[LAK] layered LiCrO2 in R-3m (remark: other calculations of this phase find no net moment): net moment m per formula unit = 3.0 μB
[r2SCAN] RbCu2I3 in Cmcm: net magnetic moment = 0.00 μB/formula unit
[HSEsol] Mg8Sn8Sb15Te in C2: magnetic moment = 0.00 μB per formula unit
[r²SCAN+U] cubic Ba2LaFeO6 in Fm-3m: magnetic moment = 0.00 μB/formula unit